DFT results

Within SevenNet-l3i5 (machine-learned potential), LaTiGe<sub>2</sub> in #63 is found to have a unit cell volume of 353.2 Å³, a number of atoms in the cell of 16 and a volume per atom of 22.08 Å³. Within r2SCAN meta-GGA, ZnSb2O4 in P42/mbc is found to have a unit-cell volume (28 atoms) of 435.7 Å³. In<sub>2</sub>CF<sub>2</sub> in #166 was studied in r²SCAN+D3(BJ), where its conventional cell volume (hexagonal axes) equals 212.1 Å³, its number of formula units Z equals 3 and its volume per atom equals 14.14 Å³. Pb<sub>2</sub>TiSnO<sub>6</sub> in #123 was studied in SevenNet-l3i5 (machine-learned potential), where its unit-cell volume equals 132.9 Å³ and its number of formula units Z equals 1.